## CsCu<sub>2</sub>I<sub>2</sub>Br (Cmcm, #63)
r²SCAN results
unit cell volume: 813.8 Å³
number of atoms in the cell: 24

## KNa<sub>2</sub>MgH<sub>5</sub> (Immm, #71)
PET-OMat-S (machine-learned potential) results
conventional cell volume: 255.8 Å³
number of formula units Z: 2

## Fe4NiGa (C2/m)
r²SCAN results
unit cell volume (12 atoms): 141.5 Å³

## ordered In<sub>1.5</sub>Ga<sub>0.5</sub>Ge<sub>2</sub>O<sub>7</sub> (R-3m, #166)
r2SCAN+D3(BJ) results
cell volume (hexagonal axes): 672.0 Å³
number of atoms in the cell: 66
volume per atom: 10.18 Å³

## Mg2Hg3SeTe4 (R3m)
PBE results
volume of the conventional unit cell (hexagonal axes, 30 atoms): 1037 Å³

## ordered Ga<sub>0.2</sub>Al<sub>0.8</sub> (P-3m1, #164)
revTPSS results
conventional cell volume: 163.3 Å³
number of atoms in the cell: 10
volume per atom: 16.33 Å³

## La<sub>2</sub>YHf (Pmmm, #47)
rev-vdW-DF2 results
conventional cell volume (Z = 1): 120.5 Å³

## SnBrF (Pmn21)
r2SCAN+rVV10 results
unit cell volume: 135.7 Å³
number of formula units Z: 2

## hexagonal sodium bismuthide (P6<sub>3</sub>/mmc, #194)
PBEsol results
volume of the conventional unit cell: 232.4 Å³
number of formula units Z: 2

## RbReO<sub>4</sub> (rubidium perrhenate) (I4<sub>1</sub>/a, #88)
r²SCAN results
volume of the unit cell: 450.2 Å³
number of atoms in the cell: 24

## ordered Ba<sub>0.5</sub>Ca<sub>0.5</sub>Mg<sub>2</sub>Bi<sub>2</sub> (P2/m, #10)
r2SCAN+rVV10 results
volume of the unit cell (10 atoms): 318.4 Å³

## chalcopyrite zinc germanium arsenide (I-42d, #122)
HISS results
cell volume: 356.8 Å³
number of atoms in the cell: 16

## Hf<sub>2</sub>S (dihafnium sulfide) (P6<sub>3</sub>/mmc, #194)
PBEsol results
unit-cell volume: 113.1 Å³
number of formula units Z: 2

## ordered MnZr<sub>0.5</sub>Ti<sub>0.5</sub>O<sub>3</sub> (R3, #146)
SevenNet-0 (machine-learned potential) results
remark: not the ground state
cell volume (hexagonal axes): 357.7 Å³
number of atoms in the cell: 30
volume per atom: 11.92 Å³

## Be4SeS3 (Amm2)
HSE06 results
conventional cell volume: 250.6 Å³
number of formula units Z: 2

## Y<sub>12</sub>ScMg<sub>45</sub> (R-3m, #166)
r²SCAN results
volume of the unit cell (hexagonal axes, Z = 3): 4331 Å³

## MgBeTe<sub>2</sub> (Pna2<sub>1</sub>, #33)
r²SCAN results
unit cell volume (16 atoms): 444.8 Å³

## Al3BN2As2 (Pmm2)
PBE results
volume of the conventional unit cell (Z = 1): 115.5 Å³
volume per atom: 14.43 Å³

## Ti<sub>2</sub>Fe<sub>3</sub>Ga (P6<sub>3</sub>/mmc, #194)
r²SCAN results
unit-cell volume: 161.8 Å³
number of atoms in the cell: 12

## B2 cobalt aluminide
r2SCAN+rVV10 results
volume of the unit cell: 22.33 Å³
number of atoms in the cell: 2

## ThIrAs (P6<sub>3</sub>/mmc, #194)
PBE results
cell volume V: 127.9 Å³
number of atoms in the cell: 6

## NdY<sub>3</sub>Mo<sub>8</sub>O<sub>30</sub> (P1, #1)
HSE06 results
cell volume V (Z = 1): 693.8 Å³

## Sc<sub>2</sub>PdGa<sub>2</sub> (P4/mbm, #127)
BEEF-vdW results
cell volume V: 185.8 Å³
number of atoms in the cell: 10

## CsPbI<sub>2</sub>Br perovskite (P4/mmm, #123)
revPBE+D3(BJ) results
unit cell volume (Z = 1): 239.5 Å³

## Sr (strontium) (Fm-3m, #225)
PBEsol results
unit-cell volume: 207.3 Å³
number of atoms in the cell: 4

## RhSn<sub>2</sub> (Cmce, #64)
HSE12 results
conventional cell volume (24 atoms): 482.2 Å³

## Mg<sub>3</sub>Zr (P-6m2, #187)
r²SCAN results
volume of the unit cell: 89.24 Å³
number of atoms in the cell: 4

## ordered Cd<sub>0.25</sub>Zn<sub>0.25</sub>Hg<sub>0.5</sub>S<sub>0.25</sub>Te<sub>0.75</sub> (Amm2, #38)
BEEF-vdW results
unit cell volume: 530.6 Å³
number of atoms in the cell: 16

## Ni<sub>2</sub>VTaO<sub>6</sub> (R3, #146)
r²SCAN results
unit-cell volume (hexagonal axes, Z = 3): 309.9 Å³
volume per atom: 10.33 Å³

## IrCo<sub>3</sub>Si<sub>2</sub> (Pmc2<sub>1</sub>, #26)
MACE-MPA-0 (machine-learned potential) results
cell volume (Z = 2): 139.6 Å³

## Ca<sub>3</sub>Ag<sub>2</sub>Al (P4/mmm, #123)
rMS-RPBEl results
cell volume V: 159.7 Å³
number of formula units Z: 1

## SnSi<sub>5</sub> (Cmc2<sub>1</sub>, #36)
PBE results
volume of the unit cell: 579.2 Å³
number of atoms in the cell: 24